DFT results

- amorphous Si20In13Te67: r²SCAN+rVV10 (remark: a learned potential made the glass; this method failed its lab check; its conductivities tend to be low) Allen-Feldman thermal conductivity at 300 K 0.113 W/(m K), thermal diffusivity at 300 K 0.103 mm²/s
- amorphous Si0.8Mg0.2O0.257N1.029: r²SCAN+rVV10 (remark: a learned potential made the glass; this method failed its lab check; its conductivities tend to be low) Allen-Feldman thermal conductivity at 300 K 1.32 W/(m K), thermal diffusivity at 300 K 0.619 mm²/s
- amorphous Hf55Ta27Si18 oxide: r²SCAN+rVV10 (remark: a learned potential made the glass; this method failed its lab check; its conductivities tend to be low) Allen-Feldman thermal conductivity at 300 K 0.673 W/(m K), thermal diffusivity at 300 K 0.295 mm²/s
- amorphous 55SiO2-45GeO2 (mol%): r²SCAN+rVV10 (remark: a learned potential made the glass; the cells have voids; this method failed its lab check; its conductivities tend to be low) Allen-Feldman thermal conductivity at 300 K 0.690 W/(m K), thermal diffusivity at 300 K 0.409 mm²/s